Calculated properties

PBEsol+SOC predicts that hexagonal Ti2Ta3CN4 (P-6m2, No. 187) (same cell size and shape as Ta3V2CN4) has a magnetization M of 0.04 μB per atom. r²SCAN gives LaAl5 (P6/mmm) a magnetization M of 0.00 μB per atom. r²SCAN gives a (100)-oriented surface of orthorhombic NiPd6Co2 (Fmmm, No. 69) (3.8 Å thick layer) a magnetization M of 0.81 μB per atom. r²SCAN gives tetragonal Cd3SiP2S2 (P-4m2, No. 115) a magnetization M of 0.00 μB per atom. r²SCAN predicts that monoclinic Ir2MnSe4 (P2/m, No. 10) has a magnetization M of 0.00 μB per atom. r²SCAN gives Ni9IrPt2 (P4/mmm) a magnetization M of 0.77 μB per atom. r²SCAN predicts that cubic InNiCoTi (F-43m, No. 216) has a magnetization M of 0.49 μB per atom. r2SCAN+rVV10 gives NbSeF2 (P-1) a magnetization M of 0.00 μB per atom. r²SCAN gives orthorhombic Mn2VNb (Pmma, No. 51) a magnetization M of 0.34 μB per atom. GGA-PBEsol predicts that tetragonal Cr2B (I4/mcm, No. 140) has a magnetization M of 0.00 μB per atom. r²SCAN predicts that triclinic TcMg2N3 (P-1, No. 2) has a magnetization M of 0.00 μB per atom. GGA-PBEsol gives rhombohedral MnPbZn2O6 (R3, No. 146) a magnetization M of 0.30 μB per atom. r²SCAN predicts that tetragonal ZnPd2CoFeV3 (P4mm, No. 99) (remark: the magnetic order is undecided) has a magnetization M of 0.00 μB per atom. r²SCAN predicts that hexagonal Y4GeN3 (P6_3/mmc, No. 194) has a magnetization M of 0.00 μB per atom. r²SCAN gives tetragonal Sc2YCa (P4mm, No. 99) a magnetization M of 0.00 μB per atom. GGA-PBEsol gives trigonal Pt8Na (P-3m1, No. 164) a magnetization M of 0.00 μB per atom.